Crystal  Space group  Theory  Result
YZrRu  P-62m  DFT (r2SCAN)  field gradient Vzz (Y) 3.00 ×10²¹ V/m²; field gradient's asymmetry (Y) 0.72; field gradient Vzz (Zr) 2.92 ×10²¹ V/m²; field gradient's asymmetry (Zr) 0.30; quadrupole coupling size (Zr) 12.4 MHz; highest NQR line (Zr) 3.66 MHz
RhPdPt  Pmmn  DFT (r2SCAN)  field gradient Vzz (Rh) -1.53 ×10²¹ V/m²; field gradient's asymmetry (Rh) 0.61; field gradient Vzz (Pd) 0.80 ×10²¹ V/m²; field gradient's asymmetry (Pd) 0.82; quadrupole coupling size (Pd) 12.8 MHz; highest NQR line (Pd) 3.50 MHz
LaSnGe  Cmcm  DFT (r2SCAN)  field gradient Vzz (La) 1.96 ×10²¹ V/m²; field gradient's asymmetry (La) 0.12; quadrupole coupling size (La) 9.74 MHz; highest NQR line (La) 2.08 MHz; field gradient Vzz (Sn) -23.3 ×10²¹ V/m²; field gradient's asymmetry (Sn) 0.32
TiNbCu2Si4  P4mm  DFT (r2SCAN)  field gradient Vzz (Ti) -0.67 ×10²¹ V/m²; field gradient's asymmetry (Ti) 0.00; quadrupole coupling size (Ti) 4.01 MHz; highest NQR line (Ti) 0.860 MHz; field gradient Vzz (Nb) -2.12 ×10²¹ V/m²; field gradient's asymmetry (Nb) 0.00
W2Rh3Ir3  P-6m2  DFT (r2SCAN)  field gradient Vzz (Rh) -1.88 ×10²¹ V/m²
germanium selenide (GeSe)  R-3m  r2SCAN+rVV10  field gradient Vzz (Ge) -5.98 ×10²¹ V/m²; field gradient's asymmetry (Ge) 0.00; quadrupole coupling size (Ge) 28.3 MHz; highest NQR line (Ge) 4.72 MHz; field gradient Vzz (Se) -9.17 ×10²¹ V/m²; field gradient's asymmetry (Se) 0.00
Gd5Tc2O12  C2/m  DFT (r2SCAN)  field gradient Vzz (Tc) 10.3 ×10²¹ V/m²; field gradient's asymmetry (Tc) 0.67; quadrupole coupling size (Tc) 32.2 MHz; highest NQR line (Tc) 5.16 MHz
TaFePd6  P4/mmm  DFT (r2SCAN)  field gradient Vzz (Ta) -4.00 ×10²¹ V/m²; field gradient's asymmetry (Ta) 0.00; quadrupole coupling size (Ta) 307 MHz; highest NQR line (Ta) 65.7 MHz; field gradient Vzz (Fe) -1.18 ×10²¹ V/m²; field gradient's asymmetry (Fe) 0.00